SevenNet-0 (machine-learned potential) gives SrPdAuAsSb in P4/nmm, No. 129 a cell volume V of 236.0 Å³ and a number of atoms in the cell of 10.